DFT results

According to PET-OMAD-S (machine-learned potential), CaSr2NSb (P4/mmm) has a Debye temperature Θ_D from the average sound velocity of 339.9 K.